Calculated properties

SnMgAsP in Cc, no. 9, 600 K by r2SCAN+rVV10 => cutoff frequency for 50% of the phonon heat transport in 100 nm grains 51 cm^-1, cutoff frequency for 90% of the phonon heat transport in 100 nm grains 140 cm^-1
Mn4SiO7 in P63, at 300 K by r2SCAN+U => cutoff frequency for 50% of the phonon heat transport in 100 nm grains 81 cm^-1, cutoff frequency for 90% of the phonon heat transport in 100 nm grains 261 cm^-1
arsenopyrite-type RuSbTe in P2$_1$/c, no. 14, 600 K by r2SCAN => cutoff frequency for 50% of the phonon heat transport in 100 nm grains 80 cm^-1, cutoff frequency for 90% of the phonon heat transport in 100 nm grains 149 cm^-1
Mn$_2$SrBaO$_5$ in P4/mmm, no. 123, 300 K by r2SCAN+U => cutoff frequency for 50% of the phonon heat transport in 100 nm grains 119 cm^-1, cutoff frequency for 90% of the phonon heat transport in 100 nm grains 285 cm^-1
CrAsTe in Pca2$_1$, no. 29, 600 K by r2SCAN => cutoff frequency for 50% of the phonon heat transport in 100 nm grains 64 cm^-1, cutoff frequency for 90% of the phonon heat transport in 100 nm grains 103 cm^-1
ZrMnS$_3$ in P2$_1$/m, no. 11, 300 K by r2SCAN => cutoff frequency for 50% of the phonon heat transport in 100 nm grains 81 cm^-1, cutoff frequency for 90% of the phonon heat transport in 100 nm grains 200 cm^-1
Zr$_3$HfSr$_4$O$_{12}$ in P$\bar{1}$, no. 2, 300 K by r2SCAN => cutoff frequency for 50% of the phonon heat transport in 100 nm grains 79 cm^-1, cutoff frequency for 90% of the phonon heat transport in 100 nm grains 328 cm^-1
AlPtCa$_2$O$_6$ in P2$_1$/c, no. 14, 300 K by r2SCAN => cutoff frequency for 50% of the phonon heat transport in 100 nm grains 92 cm^-1, cutoff frequency for 90% of the phonon heat transport in 100 nm grains 218 cm^-1
CuK$_5$PoO$_2$ in P4/mmm, no. 123, 300 K by r2SCAN+rVV10 => cutoff frequency for 50% of the phonon heat transport in 100 nm grains 64 cm^-1, cutoff frequency for 90% of the phonon heat transport in 100 nm grains 126 cm^-1
Bi$_2$HoO$_4$Br in P4/mmm, no. 123, 600 K by r2SCAN => cutoff frequency for 50% of the phonon heat transport in 100 nm grains 64 cm^-1, cutoff frequency for 90% of the phonon heat transport in 100 nm grains 330 cm^-1
BeCdO$_2$ in I$\bar{4}$2d, no. 122, 600 K by r2SCAN => cutoff frequency for 50% of the phonon heat transport in 100 nm grains 86 cm^-1, cutoff frequency for 90% of the phonon heat transport in 100 nm grains 478 cm^-1
AlVMoO6 in P42nm, at 600 K by r2SCAN+U => cutoff frequency for 50% of the phonon heat transport in 100 nm grains 131 cm^-1, cutoff frequency for 90% of the phonon heat transport in 100 nm grains 332 cm^-1